Computed values

r²SCAN predicts that the Tb-Cd compound TbCd3 in Cmcm, no. 63 has a plasma frequency of 4.55 eV, a rms Fermi velocity of 6.40 ×10⁵ m/s, a resistivity times mean free path of 16.2 ×10⁻¹⁶ Ω m², a lowest plasma frequency of 3.88 eV, a highest plasma frequency of 5.25 eV and a resistivity times mean free path along best axis of 11.9 ×10⁻¹⁶ Ω m².
r²SCAN gives the La-Ga-Sn compound La5Ga2Sn5 in C2/m, no. 12 a plasma frequency of 2.18 eV, a rms Fermi velocity of 3.41 ×10⁵ m/s, a resistivity times mean free path of 37.9 ×10⁻¹⁶ Ω m², a lowest plasma frequency of 1.99 eV, a highest plasma frequency of 2.35 eV and a resistivity times mean free path along best axis of 33.0 ×10⁻¹⁶ Ω m².
r²SCAN gives La2GeSi2 in C2/m a plasma frequency of 2.46 eV, a rms Fermi velocity of 3.56 ×10⁵ m/s, a resistivity times mean free path of 31.2 ×10⁻¹⁶ Ω m², a lowest plasma frequency of 2.29 eV, a highest plasma frequency of 2.75 eV and a resistivity times mean free path along best axis of 24.8 ×10⁻¹⁶ Ω m².
r²SCAN gives RbMnTc2O8 in P-3 a plasma frequency of 0.82 eV, a rms Fermi velocity of 0.97 ×10⁵ m/s, a resistivity times mean free path of 77.0 ×10⁻¹⁶ Ω m², a lowest plasma frequency of 0.54 eV, a highest plasma frequency of 0.93 eV and a resistivity times mean free path along best axis of 63.3 ×10⁻¹⁶ Ω m².